Computed values

formula  theory  remark  result  experimental value
rhombohedral KLuS2(10-14) on a tetragonal CuInSe2(110) substrate  r2SCAN+rVV10 with HSE06 band edges  -  ΔE_v (KLuS2 relative to CuInSe2) -1.06 eV; ΔE_c (KLuS2 relative to CuInSe2) 1.48 eV  -
rhombohedral Th3N4(0001) on an orthorhombic SiSe2(100) substrate  r2SCAN+rVV10 with HSE06 band edges  -  ΔE_v (Th3N4 relative to SiSe2) 1.53 eV; ΔE_c (Th3N4 relative to SiSe2) 1.11 eV  -
trigonal BaZnO2(01-12) on a tetragonal AlInAs2(100) [zincblende (110)] substrate  r2SCAN+rVV10 with HSE06 band edges  -  ΔE_v (BaZnO2 relative to AlInAs2) -1.79 eV; ΔE_c (BaZnO2 relative to AlInAs2) 0.789 eV  -
monoclinic Al2O3(100) on a cubic GaAs(110) substrate, fit 2  r2SCAN+rVV10 with HSE06 band edges  -  ΔE_v (Al2O3 relative to GaAs) -2.32 eV; ΔE_c (Al2O3 relative to GaAs) 3.01 eV  the interface of GaAs with Al2O3: valence band offset = 3.67 eV (GaAs's edge is the higher, film, HR-XPS core-level), conduction band offset = 2.09 eV (Al2O3's edge is the higher, (100) face, ALD film on S-passivated n-GaAs, XPS and energy loss)
Pnma Sr2Si(100) on Fd-3m Ge(111)  r2SCAN+rVV10 with HSE06 band edges  -  ΔE_v (Sr2Si relative to Ge) -0.40 eV; ΔE_c (Sr2Si relative to Ge) -0.28 eV  -
orthorhombic InS(100) on a monoclinic Zn2V2O7(021) substrate  r2SCAN+rVV10 with HSE06 band edges  -  ΔE_v (InS relative to Zn2V2O7) 1.65 eV; ΔE_c (InS relative to Zn2V2O7) 0.09 eV  -
CaFe2O4-type SrY2O4(001) on a tetragonal InGaP2(100) [zincblende (110)] substrate  r2SCAN+rVV10 with HSE06 band edges  -  ΔE_v (SrY2O4 relative to InGaP2) -2.55 eV; ΔE_c (SrY2O4 relative to InGaP2) 0.97 eV  -
2H-AgAlO2(10-10) on a cubic InP(110) substrate  r2SCAN+rVV10 with HSE06 band edges  -  ΔE_v (AgAlO2 relative to InP) -1.11 eV; ΔE_c (AgAlO2 relative to InP) 0.387 eV  -
orthorhombic Pb3O4(110) on an orthorhombic BaZnOS(110) substrate  r2SCAN+rVV10 with HSE06 band edges  -  ΔE_v (Pb3O4 relative to BaZnOS) -0.42 eV; ΔE_c (Pb3O4 relative to BaZnOS) -2.06 eV  -
tetragonal AlInP2(100) [zincblende (110)] on a tetragonal CuGaS2(101) substrate  r2SCAN+rVV10 with HSE06 band edges  -  ΔE_v (AlInP2 relative to CuGaS2) -0.0288 eV; ΔE_c (AlInP2 relative to CuGaS2) -0.0257 eV  -
tetragonal CdSnAs2(110) on a tetragonal AlInAs2(100) [zincblende (110)] substrate  r2SCAN+rVV10 with HSE06 band edges  not checked against measurements  ΔE_v (CdSnAs2 relative to AlInAs2) 0.27 eV; ΔE_c (CdSnAs2 relative to AlInAs2) -0.94 eV  -
cubic SrTiO3(100) on a cubic Ge(100) substrate  r2SCAN+rVV10 with HSE06 band edges  this method missed its lab check  ΔE_v (SrTiO3 relative to Ge) -3.10 eV; ΔE_c (SrTiO3 relative to Ge) -0.44 eV  -